DFT results

At the r²SCAN+U level, Li2TiV2O6 (space group P-1) shows a total spin moment of 0.00 μB/formula unit.